Ba1 O7 Sn2 Zn2 (space group I4/mmm, no. 139) was studied in r²SCAN, where its energy above the ground-state hull equals 75 meV/atom, its atomization energy per atom equals 4.58 eV atom⁻¹, its D_calc equals 6.87 g/cm³ and its heat of formation with spin-orbit effects included equals -1.960 eV atom⁻¹.
Cu2 O3 Sr1 (space group Cmmm, no. 65) (evaluated at temperature T = 300 K) was studied in r²SCAN, where its v_median of heat carriers along the axis of smallest κ equals 2.0 km/s and its median τ of heat-carrying phonons along the direction of lowest κ equals 7.2 ps.
The Vac(Mg) defect in As1 Ba1 F1 Mg1 (space group P4/nmm, no. 129) (growth conditions giving the lowest defect formation energy) was studied in r²SCAN with HSE06 band edges (remark: further charges may be stable), where its energy of formation for net charge +2 with the electron chemical potential at the VBM equals 1.62 eV, its energy of formation for net charge 0 with the electron chemical potential at the VBM equals 2.44 eV, its energy of formation for net charge -1 with the electron chemical potential at the VBM equals 2.64 eV and its energy of formation for net charge -2 with the electron chemical potential at the VBM equals 3.39 eV.
In the lab, H2CdO2 (P-3m1) shows a refractive index of 1.802 (at 589 nm, middle principal value). gamma-H₂CdO₂ was studied in HSE06+BSE, where its lowest direct exciton binding energy equals 0.474 eV and its n at 589 nm including e–h interaction equals 1.851.